compound	symmetry	theory	result
monoclinic Ta-Pd-Au compound TaPd3Au4	#12	r2SCAN meta-GGA	states at the Fermi level per eV per atom of its element (Ta 5d) 1.44; states at the Fermi level per eV per atom of its element (Pd 4d) 0.27; states at the Fermi level per eV per atom of its element (Au 5d) 0.12
orthorhombic tantalum arsenide (Ta2As)	#58	r2SCAN meta-GGA	states at the Fermi level per eV per atom of its element (Ta 5d) 0.53; states at the Fermi level per eV per atom of its element (As 4s) 0.013; states at the Fermi level per eV per atom of its element (As 4p) 0.078